First-principles data

formula; symmetry; functional; Bader volume averaged over Rb sites [Å³]; Bader volume averaged over Tl sites [Å³]; Bader volume averaged over V sites [Å³]; Bader volume averaged over Cl sites [Å³]
Rb2TlVCl6; #11; r2SCAN+U+rVV10; 28.1; 31.0; 9.3; 30.7